Within DFT-r2SCAN, cubic ErHO [F-43m] is found to have a conduction-band effective mass of 0.63 m₀.

Pm-3n Nb3Au(110) on F-43m SiC(110) was studied in r2SCAN+rVV10 (remark: this method failed a lab check: work of separation), where its W_sep equals 4.43 J m⁻².